Computed values

Li6MoO6 [R-3] | DFT (PBEsol) | volume of the unit cell (hexagonal axes, 39 atoms): 386.8 Å³
Cu2SnO4 [I-42m, No. 121] | PBEsol+U | volume of the unit cell: 168.7 Å³ | number of atoms in the cell: 14
Ti6InSn [Pm-3] | DFT (PBEsol) | volume of the unit cell (Z = 1): 138.8 Å³
MgCN2 [R-3m] | DFT-LDA | volume of the unit cell (hexagonal axes): 125.3 Å³ | number of atoms in the cell: 12 | volume per atom: 10.44 Å³
Ca2InN [Cmcm, No. 63] | r2SCAN meta-GGA | volume of the unit cell (16 atoms): 351.2 Å³
Zr8Al3In [Imm2] | DFT (PBEsol) | volume of the unit cell (24 atoms): 489.0 Å³ | volume per atom: 20.38 Å³
Ni2Fe2Co3 [R3m, No. 160] | DFT (PBEsol) | volume of the unit cell (hexagonal axes, Z = 3): 222.3 Å³
SnGe3Te4 [R3m, No. 160] | r2SCAN+rVV10 | volume of the unit cell (hexagonal axes, 24 atoms): 691.4 Å³ | volume per atom: 28.81 Å³
CaNiGe2 [Cmcm, No. 63] | r2SCAN meta-GGA | volume of the unit cell: 291.5 Å³ | number of formula units Z: 4
alpha-ditantalum carbide | PET-MAD-S 1.6 (machine-learned potential) | volume of the unit cell: 41.47 Å³ | number of formula units Z: 1
Mg2Sn3O8 [P4_332, No. 212] | r2SCAN meta-GGA | volume of the unit cell: 659.9 Å³ | number of formula units Z: 4 | volume per atom: 12.69 Å³
Ba2CuAgGe6 [Amm2] | DFT-LDA | volume of the unit cell: 418.1 Å³ | number of formula units Z: 2
Au2CuSn3 [P6_3/mcm, No. 193] | DFT (PBE) | volume of the unit cell: 272.7 Å³ | number of atoms in the cell: 12
NaGaAs [C2/m, No. 12] | r2SCAN meta-GGA | volume of the unit cell: 277.8 Å³ | number of atoms in the cell: 12 | volume per atom: 23.15 Å³
CsSrGa4H4 [P2/m, No. 10] | DFT (PBEsol) | volume of the unit cell (Z = 1): 180.0 Å³ | volume per atom: 18.00 Å³
Ta2V2CN [P3m1, No. 156] | DFT (PBEsol) | volume of the unit cell (6 atoms): 72.04 Å³
K2LiLuAs2 [Ibam, No. 72] | r2SCAN+rVV10 | volume of the unit cell: 676.3 Å³ | number of formula units Z: 4
BaRhP [P2_13, No. 198] | r2SCAN meta-GGA | volume of the unit cell: 274.6 Å³ | number of atoms in the cell: 12 | volume per atom: 22.88 Å³
ScMg2Au8 [C2/m, No. 12] | r2SCAN meta-GGA | volume of the unit cell: 386.1 Å³ | number of atoms in the cell: 22 | volume per atom: 17.55 Å³
In2GaAl3P3N3 [Cm] | SevenNet-0 (machine-learned potential) | volume of the unit cell (Z = 2): 411.0 Å³
BaPt2B2C [I4/mmm, No. 139] | MS-PBEl | volume of the unit cell: 169.2 Å³ | number of formula units Z: 2
MgGaN [P4/nmm, No. 129] | r2SCAN meta-GGA | volume of the unit cell (6 atoms): 75.06 Å³
BaAlAsPO8 [P3m1, No. 156] | HSE06 hybrid DFT | volume of the unit cell (12 atoms): 171.3 Å³ | volume per atom: 14.27 Å³
GeSn2Te3 [P-3m1, No. 164] | r2SCAN meta-GGA | volume of the unit cell (6 atoms): 180.9 Å³
Zr2TaWC4 [P6_3/mmc, No. 194] | r2SCAN meta-GGA | volume of the unit cell (Z = 2): 187.0 Å³
TiCrCN [R3m, No. 160] | r2SCAN meta-GGA (remark: not the ground state) | volume of the unit cell (hexagonal axes): 113.1 Å³ | number of atoms in the cell: 12
BiSb3STe3Se2 [Cm, No. 8] | PBE+D3(BJ) | volume of the unit cell: 584.8 Å³ | number of formula units Z: 2
Li4VH4 [I4/m] | PET-OMat-S (machine-learned potential) (remark: not the ground state; doubtful: it relaxed to a cell whose proportions differ from the given one's by over 8%) | volume of the unit cell (18 atoms): 171.4 Å³
Tl3Ta3O6(BO3)2 [P-62m, No. 189] | r2SCAN meta-GGA | volume of the unit cell (20 atoms): 268.2 Å³
Rb3K2Mn3O6 [I-42d] | PBE+U | volume of the unit cell (Z = 4): 1154 Å³ | volume per atom: 20.61 Å³
scheelite-type BaMoO4 [I41/a] | r2SCAN+rVV10 | volume of the unit cell (24 atoms): 395.0 Å³
Mg2AlNO2 [Cmc21] | DFT-LDA | volume of the unit cell (Z = 4): 270.7 Å³ | volume per atom: 11.28 Å³